Computed values

hexagonal Os2Mg4LiH13 (#194)
functional: r²SCAN with HSE06 band edges
remark: only lower bounds
depth of the n-type pinning level below EC: 1.25 eV

monoclinic GeSiSe3 (#12)
functional: r²SCAN+rVV10 with HSE06 band edges
depth of the n-type pinning level below EC: 0.61 eV

α-BeI2 (Ibam)
functional: r²SCAN+rVV10 with HSE06 band edges
depth of the n-type pinning level below EC: 1.40 eV